When monoclinic Eu₂GeSe₄ (P2₁/m) is calculated with r2SCAN+rVV10, the depth of the opposite-spin VBM below the overall VBM is 1.52 eV and the fully spin-polarised energy range at the bottom of the conduction band is 0.04 eV.

We ran r2SCAN+U on monoclinic RbPb₂NpI₈ (P2/m) and found that its depth of the opposite-spin VBM below the overall VBM is 0.35 eV and its fully spin-polarised energy range at the bottom of the conduction band is 0.11 eV.

We ran r2SCAN+rVV10 on rhombohedral HgUBr₃ (R3̄) and found that its depth of the opposite-spin VBM below the overall VBM is 1.83 eV and its fully spin-polarised energy range at the bottom of the conduction band is 0.60 eV.

When tetragonal FePdTeO₆ (P4₂nm) is calculated with r2SCAN+U, the depth of the opposite-spin VBM below the overall VBM is 1.02 eV and the fully spin-polarised energy range at the bottom of the conduction band is 0.18 eV.

We ran r2SCAN+U+rVV10 on trigonal Cr₃SBr₄Cl₃ (P3m1) and found that its depth of the opposite-spin VBM below the overall VBM is 0.27 eV and its fully spin-polarised energy range at the bottom of the conduction band is 1.06 eV.

We ran r2SCAN+U on monoclinic Na₂NiCl₂F₂ (C2/m) and found that its depth of the opposite-spin VBM below the overall VBM is 0.33 eV and its fully spin-polarised energy range at the bottom of the conduction band is 1.77 eV.

We ran r2SCAN on pyrochlore ytterbium stannate and found that its depth of the opposite-spin VBM below the overall VBM is 0.16 eV and its fully spin-polarised energy range at the bottom of the conduction band is 2.62 eV.

We ran r2SCAN+U on axinite-(Fe) (Ca₂FeAl₂HSi₄BO₁₆) and found that its depth of the opposite-spin VBM below the overall VBM is 1.42 eV and its fully spin-polarised energy range at the bottom of the conduction band is 0.47 eV.

When triclinic Ba₂PbAmO₆ (P1̄) is calculated with r2SCAN, the depth of the opposite-spin VBM below the overall VBM is 1.53 eV and the fully spin-polarised energy range at the bottom of the conduction band is 1.15 eV.

When C10H14MnN4O8 (P-1) is calculated with r2SCAN+rVV10, the depth of the opposite-spin VBM below the overall VBM is 2.55 eV and the fully spin-polarised energy range at the bottom of the conduction band is 0.06 eV.

When monoclinic C₆H₁₆Cu₂F₄N₂O₆P₂ (P2₁/c) is calculated with r2SCAN+rVV10, the depth of the opposite-spin VBM below the overall VBM is 0.13 eV and the fully spin-polarised energy range at the bottom of the conduction band is 3.11 eV.

When orthorhombic SrMg₂VF₈ (Cmmm) is calculated with r2SCAN+U, the depth of the opposite-spin VBM below the overall VBM is 4.59 eV and the fully spin-polarised energy range at the bottom of the conduction band is 0.17 eV.

We ran r2SCAN+rVV10 on tetragonal AgPuSe₂ (P4̄2₁m) and found that its depth of the opposite-spin VBM below the overall VBM is 0.45 eV and its fully spin-polarised energy range at the bottom of the conduction band is 0.60 eV.

We ran r2SCAN+U on triclinic CsBiCuF₆ (P1) and found that its depth of the opposite-spin VBM below the overall VBM is 0.07 eV and its fully spin-polarised energy range at the bottom of the conduction band is 2.08 eV.

We ran r2SCAN+U on Cs2Np2(PO4)F7 (P21/c) and found that its depth of the opposite-spin VBM below the overall VBM is 0.83 eV and its fully spin-polarised energy range at the bottom of the conduction band is 1.03 eV.

When monoclinic C₁₉H₁₂CoN₄O₄ (Cc) is calculated with r2SCAN+rVV10, the depth of the opposite-spin VBM below the overall VBM is 0.09 eV and the fully spin-polarised energy range at the bottom of the conduction band is 0.10 eV.

When Bi6MgNb3O18 (P1) is calculated with r2SCAN, the depth of the opposite-spin VBM below the overall VBM is 0.00 eV and the fully spin-polarised energy range at the bottom of the conduction band is 2.31 eV.

When rhombohedral CaLa₂NbO₆ (R3̄) is calculated with r2SCAN, the depth of the opposite-spin VBM below the overall VBM is 3.57 eV and the fully spin-polarised energy range at the bottom of the conduction band is 0.00 eV.

We ran r2SCAN+U on monoclinic Li₂Ni(CO₃)₂ (P2₁/c) and found that its depth of the opposite-spin VBM below the overall VBM is 0.76 eV and its fully spin-polarised energy range at the bottom of the conduction band is 1.66 eV.

When chalconatronite (Na₂Cu(CO₃)₂·3H₂O) is calculated with r2SCAN+U+rVV10, the depth of the opposite-spin VBM below the overall VBM is 0.30 eV and the fully spin-polarised energy range at the bottom of the conduction band is 2.41 eV.

We ran r2SCAN+rVV10 on EuAg2Te2 (P-3m1) and found that its depth of the opposite-spin VBM below the overall VBM is 1.13 eV and its fully spin-polarised energy range at the bottom of the conduction band is 0.17 eV.

When Li2LaPuO2Se2 (P4mm) is calculated with r2SCAN, the depth of the opposite-spin VBM below the overall VBM is 1.62 eV and the fully spin-polarised energy range at the bottom of the conduction band is 1.08 eV.

When tetragonal K₂NaPuF₈ (I4/mmm) is calculated with r2SCAN+U, the depth of the opposite-spin VBM below the overall VBM is 0.11 eV and the fully spin-polarised energy range at the bottom of the conduction band is 1.20 eV.

When monoclinic GdIn₃S₆ (P2₁/m) is calculated with r2SCAN, the depth of the opposite-spin VBM below the overall VBM is 0.04 eV and the fully spin-polarised energy range at the bottom of the conduction band is 0.02 eV.

We ran r2SCAN+U on MgMn6Nb4O18 (P3) and found that its depth of the opposite-spin VBM below the overall VBM is 0.12 eV and its fully spin-polarised energy range at the bottom of the conduction band is 1.11 eV.

We ran r2SCAN+U on trigonal NiPdV₂O₈ (P3̄m1) and found that its depth of the opposite-spin VBM below the overall VBM is 0.16 eV and its fully spin-polarised energy range at the bottom of the conduction band is 0.02 eV.

When tetragonal Na₂SrNpF₈ (I4̄m2) is calculated with r2SCAN+U, the depth of the opposite-spin VBM below the overall VBM is 1.95 eV and the fully spin-polarised energy range at the bottom of the conduction band is 1.00 eV.

We ran r2SCAN on monoclinic BaBeNpS₄ (P2₁/m) and found that its depth of the opposite-spin VBM below the overall VBM is 0.05 eV and its fully spin-polarised energy range at the bottom of the conduction band is 0.89 eV.

When VCl2F2 (P2/c) is calculated with r2SCAN+U+rVV10, the depth of the opposite-spin VBM below the overall VBM is 1.08 eV and the fully spin-polarised energy range at the bottom of the conduction band is 0.90 eV.

We ran r2SCAN on monoclinic MnV₂S₄ (C2/m) and found that its depth of the opposite-spin VBM below the overall VBM is 0.10 eV and its fully spin-polarised energy range at the bottom of the conduction band is 0.30 eV.

We ran r2SCAN on CrThSe3 (Pnma) and found that its depth of the opposite-spin VBM below the overall VBM is 0.81 eV and its fully spin-polarised energy range at the bottom of the conduction band is 0.55 eV.

We ran r2SCAN on triclinic SrNb(BO₃)₂ (P1̄) and found that its depth of the opposite-spin VBM below the overall VBM is 3.49 eV and its fully spin-polarised energy range at the bottom of the conduction band is 0.48 eV.